First-principles data

With r2SCAN meta-GGA, we obtain for Ti3Cu4Ga4 in Immm a Cu–Ga nearest-neighbor distance of 2.37 Å, a Ti–Ga nearest-neighbor distance of 2.78 Å and a Ti–Cu nearest-neighbor distance of 2.81 Å. With r2SCAN meta-GGA, we obtain for LaSn2 in Cmcm a shortest Sn–Sn distance of 2.92 Å and a La–Sn nearest-neighbor distance of 3.31 Å. Calculations on Ca2Zn(BO3)2 in C2/m with r2SCAN meta-GGA yield a B–O nearest-neighbor distance of 1.36 Å, a Zn–O nearest-neighbor distance of 2.06 Å and a Ca–O nearest-neighbor distance of 2.44 Å. With r2SCAN meta-GGA, we obtain for F8ITl5 in I-4 an I–F nearest-neighbor distance of 2.04 Å and a Tl–F nearest-neighbor distance of 2.47 Å. Calculations on O7Ru2Sb2 in Fd-3m with r2SCAN meta-GGA yield a Ru–O nearest-neighbor distance of 1.98 Å and a Sb–O nearest-neighbor distance of 2.18 Å. Calculations on Ba2NiBr6 in P21/c with r2SCAN+U+rVV10 yield a Ni–Br nearest-neighbor distance of 2.54 Å and a Ba–Br nearest-neighbor distance of 3.23 Å. Calculations on Ba3Ce2ThBi6 in C2/m with r2SCAN+rVV10 yield a Ce–Bi nearest-neighbor distance of 3.23 Å, a Th–Bi nearest-neighbor distance of 3.25 Å and a Ba–Bi nearest-neighbor distance of 3.55 Å. Calculations on Ni9Si2Sn in P4/mmm with r2SCAN meta-GGA yield a Ni–Si nearest-neighbor distance of 2.42 Å, a shortest Ni–Ni distance of 2.43 Å and a Ni–Sn nearest-neighbor distance of 2.51 Å. With r2SCAN+U, we obtain for BiUVO6 in P-31c a V–O nearest-neighbor distance of 2.02 Å, a U–O nearest-neighbor distance of 2.09 Å and a Bi–O nearest-neighbor distance of 2.38 Å. Calculations on Ru2Rh3Pt in Cmcm with r2SCAN meta-GGA yield a Ru–Rh nearest-neighbor distance of 2.65 Å and a shortest Pt–Pt distance of 2.70 Å. With r2SCAN+U, we obtain for CoCrF6Rb in C2/m a Cr–F nearest-neighbor distance of 1.90 Å, a Co–F nearest-neighbor distance of 1.99 Å and a Rb–F nearest-neighbor distance of 2.92 Å. With r2SCAN meta-GGA, we obtain for Ba5CaMg3 in P63/mcm a Ba–Mg nearest-neighbor distance of 3.62 Å, a shortest Ba–Ba distance of 4.01 Å and a shortest Ca–Ca distance of 4.01 Å. With r2SCAN meta-GGA, we obtain for AuBa3In in Fmmm a shortest In–In distance of 2.90 Å and a Ba–Au nearest-neighbor distance of 3.39 Å. Calculations on NaAg2Br2Cl in Cmc21 with r2SCAN+rVV10 yield an Ag–Cl nearest-neighbor distance of 2.58 Å, a Na–Cl nearest-neighbor distance of 2.64 Å and an Ag–Br nearest-neighbor distance of 2.68 Å. Calculations on NaTl2SbO6 in R3 with r2SCAN meta-GGA yield a Sb–O nearest-neighbor distance of 1.99 Å, a Tl–O nearest-neighbor distance of 2.17 Å and a Na–O nearest-neighbor distance of 2.27 Å. Calculations on Ge13Ho3Ir4 in Pm-3n with r2SCAN meta-GGA yield an Ir–Ge nearest-neighbor distance of 2.49 Å, a shortest Ge–Ge distance of 2.59 Å and a Ho–Ge nearest-neighbor distance of 3.11 Å. Calculations on K2P2Ti in Ibam with r2SCAN+rVV10 yield a Ti–P nearest-neighbor distance of 2.38 Å and a K–P nearest-neighbor distance of 3.25 Å. Calculations on FeH2KO6P2 in P63mc with r2SCAN+U yield a H–P nearest-neighbor distance of 1.39 Å, a P–O nearest-neighbor distance of 1.52 Å, a Fe–O nearest-neighbor distance of 2.00 Å and a K–O nearest-neighbor distance of 2.91 Å. With r2SCAN meta-GGA, we obtain for Al5Au3La2 in Ibam an Au–Al nearest-neighbor distance of 2.54 Å and a La–Al nearest-neighbor distance of 3.25 Å. Calculations on Cu2MgY2 in Immm with r2SCAN meta-GGA yield a shortest Cu–Cu distance of 2.41 Å, a Mg–Cu nearest-neighbor distance of 2.83 Å and an Y–Cu nearest-neighbor distance of 2.93 Å. Calculations on CGeTiV in P63mc with r2SCAN meta-GGA yield a V–C nearest-neighbor distance of 2.05 Å, a Ti–C nearest-neighbor distance of 2.11 Å and a V–Ge nearest-neighbor distance of 2.63 Å. Calculations on Sn3Y4 in I-43d with r2SCAN meta-GGA yield an Y–Sn nearest-neighbor distance of 3.09 Å. Calculations on F2OZn2 in Ibam with r2SCAN meta-GGA yield a Zn–F nearest-neighbor distance of 1.93 Å and a Zn–O nearest-neighbor distance of 1.96 Å. With r2SCAN+rVV10, we obtain for KZrCl14 in P1 a shortest Cl–Cl distance of 2.02 Å, a Zr–Cl nearest-neighbor distance of 2.34 Å and a K–Cl nearest-neighbor distance of 3.11 Å.